| Compound | Space group | Theory | Result |
|---|---|---|---|
| ordered Ba0.5Sr0.5HfO3 | P4/mmm | RPBE | unit cell volume (10 atoms) 148.0 Å³ |
| LaYCu2Al6 | Amm2 | MACE-MPA-0 (machine-learned potential) | cell volume 381.0 Å³; number of atoms in the cell 20 |
| Mg5Rh4Pd | P4/mmm | DFT-r2SCAN | volume of the conventional unit cell (10 atoms) 148.9 Å³ |
| AlSiO3 | P-31m | DFT-r2SCAN | cell volume 107.4 Å³; number of formula units Z 2 |
| barium orthosilicate (Ba2SiO4) | Fddd | r²SCANh | unit cell volume (Z = 8) 974.0 Å³ |
| Li2MnFeO4 | P-1 | r²SCAN+U | volume of the unit cell (Z = 2) 143.5 Å³ |
| Sr2Pt3In4 | P-62m | DFT-r2SCAN | unit cell volume 853.2 Å³; number of atoms in the cell 36 |
| yttrium heptatantalate (YTa7O19) | P-6c2 | DFT-r2SCAN | volume of the unit cell (54 atoms) 664.7 Å³ |